DFT results

orthorhombic Cd<sub>2</sub>OS (space group Cmc2<sub>1</sub>), n-type conduction by HSE06 + SOC -> S at carrier concentration 1e+18 cm⁻³ and T = 300 K -255 μV/K, S at carrier concentration 1e+19 cm⁻³ and T = 300 K -95 μV/K, S at carrier concentration 1e+20 cm⁻³ and T = 300 K -26 μV/K
MgAgAl (space group Pnma) by r2SCAN -> electric field gradient (EFG) V<sub>zz</sub> at magnesium nuclei 0.80 ×10²¹ V/m², η of the EFG at Mg 0.18, Mg quadrupolar coupling constant C<sub>Q</sub> (absolute value) 3.87 MHz, Mg NQR frequency ν<sub>NQR</sub> (highest line) 1.15 MHz, electric field gradient (EFG) V<sub>zz</sub> at silver nuclei 7.92 ×10²¹ V/m², η of the EFG at Ag 0.52
half-Heusler TiPtGe (space group F-43m), at 300 K by r2SCAN -> phonon thermal conductivity (κ<sub>ph</sub>) 27 W m⁻¹ K⁻¹, k<sub>L</sub> (no isotope scattering) 28 W m⁻¹ K⁻¹, lattice thermal conductivity at a grain size of 100 nm 12 W m⁻¹ K⁻¹, thermal diffusivity α (lattice only) 12 mm²/s, C<sub>V</sub> per unit volume 2.19 MJ/(m³ K), heat-capacity-weighted anharmonic linewidth (% of frequency) 0.40
orthorhombic WIn<sub>2</sub>O<sub>6</sub> (space group P2<sub>1</sub>2<sub>1</sub>2<sub>1</sub>) by r2SCAN -> C11 200 GPa, C12 132 GPa, C13 125 GPa, C22 266 GPa, C23 134 GPa, C33 261 GPa
trigonal K<sub>3</sub>NaN<sub>2</sub>O<sub>6</sub> (space group P-3m1) by r2SCAN -> E<sub>f</sub> -1.06 eV atom⁻¹
rhombohedral ordered Hg<sub>0.2</sub>Zn<sub>0.8</sub>S (space group R3m) by r2SCAN+rVV10 -> r2SCAN phonon thermal conductivity in the a direction at 300 K from Boltzmann transport theory 3.97 W m⁻¹ K⁻¹, lattice thermal conductivity along the b axis at 300 K (BTE, r2SCAN) 3.97 W m⁻¹ K⁻¹, c-axis lattice thermal conductivity at 300 K from the Boltzmann transport equation with r2SCAN 0.86 W m⁻¹ K⁻¹, thermal-conductivity-weighted median phonon mean free path at 300 K from r2SCAN BTE calculations 15.1 nm, r2SCAN-BTE orientationally averaged lattice thermal conductivity at 300 K in the isotopically pure limit 3.07 W m⁻¹ K⁻¹, Γ<sub>4ph</sub>/Γ<sub>total</sub> of heat-carrying phonons at 300 K (r2SCAN, BTE) 23.9 %
tetragonal Cr<sub>5</sub>SiB<sub>2</sub> (space group I4/mcm) by r2SCAN + SOC -> MAE per unit volume -0.74 MJ/m³, MAE -0.077 meV per magnetic atom
trigonal silicon carbide (space group P3m1), vanadium atom occupying a silicon lattice site, Wyckoff site 1b, x = 1/3, y = 2/3, z = 0.6 by r2SCAN with HSE06 band edges -> full width at half maximum of the emission band at 300 K for hole capture at charge 0 0.42 eV
Ti3ZrC3 (space group Cmcm) by r2SCAN -> E<sub>f</sub> -0.91 eV atom⁻¹
orthorhombic AlIn<sub>3</sub>ScN<sub>5</sub> (space group Imm2), +3% equibiaxial strain in (001) by HSE06 -> atomic volume 14.3 Å³/atom
Sn2Ge3Te5 (space group R3m), temperature: 300 by r2SCAN+rVV10 -> c-axis lattice thermal conductivity at 300 K from the Boltzmann transport equation with r2SCAN 1.15 W m⁻¹ K⁻¹
tetragonal CuLi<sub>2</sub> (space group I4/mmm), constrained to the Ag<sub>2</sub>Cu lattice by HSE12s -> lowest zone-center optical phonon frequency (negative if imaginary) 213.1 cm^-1
monoclinic TiMgTlBr<sub>6</sub> (space group Cc) by r2SCAN+U+rVV10 -> E<sub>f</sub> -1.39 eV atom⁻¹
KAlTe2 (space group C2/c) by AM05 (remark: doubtful: it includes the strain energy of another functional's geometry) -> E<sub>f</sub> -0.79 eV atom⁻¹
Rb3SbS3 (space group P213) by r2SCAN+rVV10 -> atomic volume 33.3 Å³/atom
triclinic CdV<sub>2</sub>P<sub>4</sub>O<sub>14</sub> (space group P-1), for T = 300 K by r2SCAN+U -> κ<sub>lat</sub> (a axis) 2.3 W m⁻¹ K⁻¹, κ<sub>L</sub>,b 2.2 W m⁻¹ K⁻¹, lattice thermal conductivity κ<sub>l</sub> in the c direction 1.8 W m⁻¹ K⁻¹
tetragonal PdIrLaSb<sub>2</sub> (space group P4/nmm) by r2SCAN -> real dielectric function ε<sub>1</sub>(633 nm) 2.9, imaginary part of the dielectric function at 633 nm 11
trigonal Ta<sub>2</sub>C (01-11)/rhombohedral KLuS<sub>2</sub> (10-14) interface by r2SCAN+rVV10 (remark: this method failed a lab check: work of separation) -> work of separation W<sub>sep</sub> 1.05 J/m2
monoclinic Gd<sub>3</sub>ONSe<sub>2</sub> (space group C2/m), for T = 600 K by r2SCAN -> wavenumber below which vibrational modes carry 50% of the heat current 49 cm^-1, wavenumber below which vibrational modes carry 90% of the heat current 149 cm^-1
lakargiite (calcium zirconate), vacant calcium site (Va<sub>Ca</sub>) by r2SCAN with HSE06 band edges (remark: further charges may be stable) -> (+4/+3) CTL above the VBM 0.01 eV, (+4/+3) CTL below the CBM 5.63 eV, (+3/+2) CTL above the VBM 0.78 eV, (+3/+2) CTL below the CBM 4.87 eV, (+2/-2) CTL above the VBM 1.22 eV, (+2/-2) CTL below the CBM 4.42 eV
SnMgBaSb₂ (space group No. 36), mobile electrons by r2SCAN + SOC (remark: The undoped crystal's own electrons and holes change the coefficient by 10 μV/K or more up to 10²⁰ per cm³ at 300 K, up to 10²⁰ at 600 K and up to 10²⁰ at 900 K, and the second set's often at heavier doping and lower temperature too. Those values hang on the overlap, and on giving electrons and holes the same relaxation time. r2SCAN can close a real gap. HSE06 gives these bands no gap) -> peak τ-scaled power factor σS²/τ at 300 K 1.9 ×10¹⁰ W/(m K² s), peak τ-scaled power factor σS²/τ at 600 K 6.5 ×10¹⁰ W/(m K² s), peak τ-scaled power factor σS²/τ at 900 K 13 ×10¹⁰ W/(m K² s)
monoclinic Pd<sub>2</sub>La<sub>2</sub>Ca<sub>3</sub> (space group C2/m) by r2SCAN -> density ρ 4.61 g cm⁻³
W<sub>2</sub>B–F-terminated diamond (001) interface by r2SCAN with HSE06 band edges (remark: this method failed its lab check) -> n-SBH 0.78 eV, p-SBH 4.52 eV
monoclinic cerium vanadate (space group C2/m) by r2SCAN (remark: the magnetic order is undecided) -> max. atomic moment 0.56 μB, net magnetization 0.14 T, min(E<sub>non</sub>-FM) − E<sub>FM</sub> 2 meV per magnetic atom
ordered ferroelectric Hf<sub>0.5</sub>Zr<sub>0.5</sub>O<sub>2</sub>, In<sub>i</sub> migration, singly positive by RPA+ on HSE06's orbitals (remark: this method missed its lab check) -> [1 0 0] migration barrier 1.44 eV
monoclinic Ag<sub>3</sub>CdPt<sub>6</sub> (space group Pm), +0.75% equibiaxial strain in (010) by HSE06 -> atomic volume 16.1 Å³/atom
triclinic BiCsCl<sub>14</sub> (space group P1) by r2SCAN+rVV10 -> calculated VBM–CBM gap 2.57 eV
Fe4IrAl5 (space group Pmmm) by r2SCAN -> bulk elastic modulus 147 GPa
monoclinic Sn<sub>3</sub>Zn<sub>3</sub>Cu<sub>6</sub>Se<sub>4</sub>S<sub>8</sub> (space group Cm) by r2SCAN -> electron effective mass m<sub>e</sub>* along the b direction 0.091 m_0, conduction-band effective mass 3° off the bc-plane normal 0.094 m_0, effective electron mass at 3° to the c direction 0.11 m_0
Sr2Zn2Ga3 (space group C2/m) by r2SCAN -> ρλ along the worst axis 41.9 ×10⁻¹⁶ Ω m²
zircon-type hafnium silicate, aluminum atom occupying a silicon lattice site (Al<sub>Si</sub>), optimal growth conditions for forming the defect by r2SCAN with HSE06 band edges (remark: further charges may be stable) -> formation energy at the VBM for charge state 0 2.14 eV, formation energy at the VBM for charge state -1 3.29 eV
cubic Sn<sub>3</sub>MnBa<sub>4</sub>O<sub>12</sub> (space group Im-3m) by r2SCAN+U -> electron effective mass m* 1.20 m_0